DFT results

Crystal  Symmetry  Theory  Result
HfTiN  Cmmm  r²SCAN  unit-cell volume 165.6 Å³; number of atoms in the cell 12; volume per atom 13.80 Å³
ZnPSe<sub>2</sub>S  No. 2  r²SCAN+rVV10  conventional cell volume (10 atoms) 218.1 Å³
AgAuCaGeTe<sub>4</sub>  No. 82  r²SCAN  conventional cell volume 544.2 Å³; number of formula units Z 2
VSbO5  Pnma  r²SCAN+U  unit cell volume (28 atoms) 447.2 Å³; volume per atom 15.97 Å³
KCuOsCl6  C2  r²SCAN+rVV10  conventional cell volume 459.7 Å³; number of formula units Z 2
Ra2GdNpO6  Fm-3m  r²SCAN  cell volume (40 atoms) 692.4 Å³
Ti<sub>2</sub>ZnGa  No. 123  GGA-PBEsol  volume of the unit cell 59.77 Å³; number of formula units Z 1
PdAuZn  I4mm  r²SCAN  unit cell volume 91.18 Å³; number of atoms in the cell 6; volume per atom 15.20 Å³